Calculated properties

With r2SCAN, we obtain for L12 AgCu3 (Pm-3m) an electron-phonon coupling strength of 0.16, a percentage of the electron-phonon coupling constant λ from the three lowest branches of 34 %, a superconducting T_c of 0.00 K, an anisotropic superconducting transition temperature of 0.00 K, an electronic specific heat coefficient γ including electron-phonon enhancement of 3.0 mJ/(K² mol of formula units) and a density of states at the Fermi level for both spins of 0.28 per eV per atom.

With r2SCAN, we obtain for HoZn3 (Pnma) an electron-phonon coupling strength of 0.42, a percentage of the electron-phonon coupling constant λ from the three lowest branches of 16 %, a superconducting T_c without 4f moments of 0.29 K, a T_c (anisotropic gap, no 4f moments) of 0.30 K, a critical temperature T_c from McMillan's formula with 4f magnetism ignored of 0.33 K and a superconducting transition temperature from the Allen–Dynes equation without 4f moments of 0.34 K.

Calculations on Co3NiSi8 (Pm-3m) with r2SCAN yield an electron-phonon coupling strength of 0.30, a percentage of the electron-phonon coupling constant λ from the three lowest branches of 21 %, a superconducting T_c of 0.00 K, an anisotropic superconducting transition temperature of 0.00 K, an electronic specific heat coefficient γ including electron-phonon enhancement of 8.7 mJ/(K² mol of formula units) and a density of states at the Fermi level for both spins of 0.24 per eV per atom.

Calculations on NiCuZn2 (P4/mmm) with r2SCAN yield an electron-phonon coupling strength of 0.21, a percentage of the electron-phonon coupling constant λ from the three lowest branches of 44 %, a superconducting T_c of 0.00 K, an anisotropic superconducting transition temperature of 0.00 K, an electronic specific heat coefficient γ including electron-phonon enhancement of 4.6 mJ/(K² mol of formula units) and a density of states at the Fermi level for both spins of 0.40 per eV per atom.

With r2SCAN, we obtain for Hf2N2Zr (R-3m) an electron-phonon coupling strength of 0.34, a percentage of the electron-phonon coupling constant λ from the three lowest branches of 24 %, a superconducting T_c of 0.12 K, an anisotropic superconducting transition temperature of 0.11 K, a critical temperature T_c estimated with McMillan's equation of 0.14 K and an Allen–Dynes T_c of 0.14 K.

With r2SCAN, we obtain for GaNZr3 (Cmcm) an electron-phonon coupling strength of 0.40, a percentage of the electron-phonon coupling constant λ from the three lowest branches of 18 %, a superconducting T_c of 0.39 K, an anisotropic superconducting transition temperature of 0.41 K, a critical temperature T_c estimated with McMillan's equation of 0.44 K and an Allen–Dynes T_c of 0.45 K.

With r2SCAN, we obtain for S4Ti3 (P6_3/m) an electron-phonon coupling strength of 0.22, a percentage of the electron-phonon coupling constant λ from the three lowest branches of 10 %, a superconducting T_c of 0.00 K, an anisotropic superconducting transition temperature of 0.00 K, an electronic specific heat coefficient γ including electron-phonon enhancement of 5.4 mJ/(K² mol of formula units) and a density of states at the Fermi level for both spins of 0.27 per eV per atom.

Calculations on SrSi6 (Cmcm) with r2SCAN yield an electron-phonon coupling strength of 0.47, a percentage of the electron-phonon coupling constant λ from the three lowest branches of 25 %, a superconducting T_c of 0.99 K, an anisotropic superconducting transition temperature of 1.2 K, a critical temperature T_c estimated with McMillan's equation of 1.2 K and an Allen–Dynes T_c of 1.3 K.

With r2SCAN, we obtain for Pd5Sc4Y (P4/mmm) an electron-phonon coupling strength of 0.30, a percentage of the electron-phonon coupling constant λ from the three lowest branches of 22 %, a superconducting T_c of 0.00 K, an anisotropic superconducting transition temperature of 0.00 K, an electronic specific heat coefficient γ including electron-phonon enhancement of 16 mJ/(K² mol of formula units) and a density of states at the Fermi level for both spins of 0.53 per eV per atom.

Calculations on Hf2TlC (P63/mmc) with PBEsol with spin–orbit coupling yield an electron-phonon coupling strength of 0.15, a percentage of the electron-phonon coupling constant λ from the three lowest branches of 14 %, a superconducting T_c of 0.00 K, an anisotropic superconducting transition temperature of 0.00 K, an electronic specific heat coefficient γ including electron-phonon enhancement of 2.5 mJ/(K² mol of formula units) and a density of states at the Fermi level for both spins of 0.23 per eV per atom.

Calculations on NiPd (C2/m) with PBEsol yield an electron-phonon coupling strength in the minority spin channel of 0.47 and a minority-spin transport electron-phonon coupling constant of 0.51.

Calculations on ScNi4Sn (F-43m) with PBEsol with spin–orbit coupling yield an electron-phonon coupling strength of 0.39, a percentage of the electron-phonon coupling constant λ from the three lowest branches of 43 %, a superconducting T_c of 0.19 K, an anisotropic superconducting transition temperature of 0.30 K, a critical temperature T_c estimated with McMillan's equation of 0.22 K and an Allen–Dynes T_c of 0.22 K.